DFT results

At the DFT (r2SCAN) level, monoclinic W₂EuCsO₈ in C2/c shows a magnetic moment of 0.00 μB per atom. At the DFT (r2SCAN) level, tetragonal AlTi₂Si₂ in P4/mbm shows a η of the EFG at Si of 0.02. According to DFT-PBEsol, rhombohedral Zn₃Hg₂Cd₂Te₇ in R3m has a min. optical phonon freq. at Γ (imag. as negative) of 15.25 cm-1. At the DFT (r2SCAN) level, cubic Ni₂Mn₃Si in Fd3̄m shows a shear modulus G of 89.9 GPa, a Young's modulus E of 221 GPa, a lateral contraction ratio ν of 0.23, a mass density of 6.77 g/cm³, a hydrostatic bulk modulus of 136 GPa and a Ranganathan–Ostoja-Starzewski anisotropy index of 0.01.